LuOs2Be4 in P42/mnm, tetragonal / r²SCAN / volume of the unit cell (14 atoms): 174.7 Å³
La2Pd9Al16 in Immm / r²SCAN / conventional cell volume (54 atoms): 910.4 Å³
SrScAgTe3 in P21/m, monoclinic / optPBE-vdW / volume of the conventional unit cell (12 atoms): 362.2 Å³
TaSi7C8 in P3m1, trigonal / PBEsol / unit cell volume: 173.3 Å³ / number of formula units Z: 1
calcite-type scandium borate / r2SCAN+rVV10 / cell volume V (hexagonal axes, Z = 6): 298.2 Å³ / volume per atom: 9.940 Å³
zinc metasilicate in Cm, monoclinic / SevenNet-l3i5 (machine-learned potential) / volume of the unit cell (Z = 4): 215.1 Å³
InWO4 in Pnma, orthorhombic / r²SCAN / conventional cell volume: 802.6 Å³ / number of atoms in the cell: 48 / volume per atom: 16.72 Å³
BeIn2SiN4 in I-42m, tetragonal / r²SCAN / volume of the conventional unit cell: 187.0 Å³ / number of formula units Z: 2
MgZnO2 in I41/amd / r²SCAN / cell volume V: 151.8 Å³ / number of formula units Z: 4 / volume per atom: 9.490 Å³
Co2PdPt9 in P4/mmm, tetragonal / r²SCAN / unit-cell volume (Z = 1): 176.5 Å³
yttrium oxide in R-3c, rhombohedral / PBEsol / conventional cell volume (hexagonal axes): 428.2 Å³ / number of formula units Z: 6
Ni2GeSi in Pmn21, orthorhombic / MACE-MPA-0 (machine-learned potential) / volume of the unit cell: 102.8 Å³ / number of atoms in the cell: 8
Ta6CuC3S6 in C2/m, monoclinic / MACE-MPA-0 (machine-learned potential) / conventional cell volume (Z = 2): 492.5 Å³ / volume per atom: 15.39 Å³
Cr5Al in Cmmm, orthorhombic / r²SCAN / unit cell volume (Z = 2): 159.7 Å³
K2PtPaO6 in Fm-3m / r²SCAN / volume of the conventional unit cell (40 atoms): 562.0 Å³
Ga2TeS in P3m1, trigonal / vdW-DF-cx / volume of the unit cell (4 atoms): 123.6 Å³ / volume per atom: 30.90 Å³
MgHgZn2Se3S in Cm, monoclinic / OFR2 / volume of the conventional unit cell: 382.0 Å³ / number of formula units Z: 2
Ge2InSbTe5 in Cm, monoclinic / PET-OMat-S (machine-learned potential) / unit cell volume (18 atoms): 598.5 Å³
indium manganite in R3m, rhombohedral / PBEsol (remark: not the ground state) / volume of the unit cell (hexagonal axes, 15 atoms): 172.4 Å³ / volume per atom: 11.49 Å³
CrFe3Te4 in P-43m, cubic / r²SCAN (remark: doubtful) / cell volume: 205.8 Å³ / number of formula units Z: 1
KBH4 in P42/nmc / PBEsol / unit-cell volume: 140.2 Å³ / number of atoms in the cell: 12
face-centered cubic molybdenum / r²SCAN / unit-cell volume: 63.63 Å³ / number of atoms in the cell: 4
MgPd3Sb2 in C2/m / r²SCAN / unit cell volume (Z = 6): 690.5 Å³
In4SbBi3 in P4mm, tetragonal / PBE / unit-cell volume (8 atoms): 245.6 Å³ / volume per atom: 30.69 Å³